First-principles data

Formula & Symmetry & Theory & Unit cell volume [Å³] & Number of formula units Z & Volume per atom [Å³] \\
\hline
O1 Pb3 Zr5 & P6_3/mcm & DFT-r2SCAN & 369.0 & 2 & 20.50 \\